First-principles data

K₃DyAs₂S₈ in C2/c, #15 by r²SCAN+rVV10 => bulk-to-shear modulus ratio 1.81, longitudinal sound velocity 3.35 km/s, shear wave velocity 1.89 km/s, mean sound velocity v_m 2.10 km/s, Debye temperature 209 K, minimal lattice thermal conductivity (k_min) 0.44 W/(m K)
amorphous (HfO₂)₀.₇₈(BaO)₀.₂₂ by r²SCAN+rVV10 (remark: a learned potential made the glass) => c_v (harmonic, 500 K) 0.317 kJ/(kg K), c_v (harmonic, 600 K) 0.326 kJ/(kg K)
GdAuSn in P6₃mc, #186 by r²SCAN => mean atomic volume 23.9 Å3/atom
KCuTeBr₆ in C2, #5 by r²SCAN+rVV10 => mean atomic volume 32.9 Å3/atom